Computed values

| formula | symmetry | theory | remark | result |
|---|---|---|---|---|
| Cr$_3$FeRh$_{12}$ | P4/mmm | DFT-r2SCAN | - | saturation magnetization 0.083 T; electron spin polarisation at ε$_F$ 25 % |
| La2Au2Al | C2/m | DFT-r2SCAN | - | saturation magnetization 0.030 T; electron spin polarisation at ε$_F$ 12 % |
| MgTiZn$_2$ | P4/mmm | DFT-r2SCAN | - | saturation magnetization 0.18 T; electron spin polarisation at ε$_F$ 3 % |
| PuBrF$_2$ | Cmcm | DFT-r2SCAN | - | saturation magnetization 0.76 T |
| MgNb$_4$S$_8$ | P6$_3$/mmc | DFT-r2SCAN | - | saturation magnetization 0.003 T; electron spin polarisation at ε$_F$ 23 % |
| Zr2Co2Ga | Immm | DFT-r2SCAN | - | saturation magnetization 0.23 T; electron spin polarisation at ε$_F$ 24 % |
| Hf$_3$Co$_2$Ir | P4/mmm | DFT-r2SCAN | - | saturation magnetization 0.30 T; electron spin polarisation at ε$_F$ 42 % |
| Cs$_2$Au$_2$NpTe$_4$ | C2/m | r2SCAN+rVV10 | - | saturation magnetization 0.12 T; electron spin polarisation at ε$_F$ 2 % |
| Ti$_2$MnCo$_5$B$_2$ | P4/mbm | DFT-r2SCAN | - | saturation magnetization 0.60 T; electron spin polarisation at ε$_F$ 56 % |
| InTiVBr$_6$ | C2 | r2SCAN+U+rVV10 | - | saturation magnetization 0.17 T |
| La$_5$Ru$_2$Te$_2$ | Cmce | r2SCAN+rVV10 | - | saturation magnetization 0.016 T; electron spin polarisation at ε$_F$ 2 % |
| Y3Mn2Ru4 | P-1 | DFT-r2SCAN | - | saturation magnetization 0.15 T; electron spin polarisation at ε$_F$ -13 % |
| Gd$_2$PtAl$_6$Si$_4$ | R$\bar{3}$m | DFT-r2SCAN | - | saturation magnetization 0.65 T; electron spin polarisation at ε$_F$ 9 % |
| CaNi$_2$(O$_2$)(PO$_4$)$_2$ | C2/m | r2SCAN+U | the magnetic order is undecided | saturation magnetization 0.28 T; magnitude of the spin polarisation of the Fermi-level density of states 100 %; energy advantage of parallel spin alignment over the best alternative arrangement 0.0 meV per magnetic atom |
| Mg$_2$MnGaN$_4$ | Pmn2$_1$ | DFT-r2SCAN | - | saturation magnetization 0.25 T |
| Ni$_3$VTe$_2$S$_2$ | Cmm2 | DFT-r2SCAN | - | saturation magnetization 0.15 T; electron spin polarisation at ε$_F$ -10 % |